| formula | symmetry | system | theory | result |
|---|---|---|---|---|
| cubic In8As7P | F-43m | - | r2SCANh | computed band gap Eg 0.6 eV |
| trigonal Cs2HfF6 | P-3m1 | n-type carriers | r2SCAN+SOC | (PF/τ)_max (300 K) 3.6 ×10¹⁰ W/(m K² s); (PF/τ)_max (600 K) 7.9 ×10¹⁰ W/(m K² s); (PF/τ)_max (900 K) 9.4 ×10¹⁰ W/(m K² s) |
| Na3Cd2SbS6 | C2/m | - | DFT-r2SCAN | number of electrons in occupied 4d states per Cd atom 10; band center ε_4d − E_VBM of occupied Cd states -7.45 eV; number of electrons in occupied 5s states per Sb atom 1.4; band center ε_5s − E_VBM of occupied Sb states -10.15 eV; number of electrons in occupied 5p states per Sb atom 2.4; number of electrons in occupied 3p states per S atom 5.0 |
| rhombohedral BiSc3(BO3)4 | R32 | - | DFT-HSE06 | computed band gap Eg 5.2 eV |